First-principles data

Within LDA, the cadmium mercury zinc telluride CdHg$_2$ZnTe$_4$ [R3m] is found to have a cell volume V (hexagonal axes) of 772.1 Å³ and a number of atoms in the cell of 24.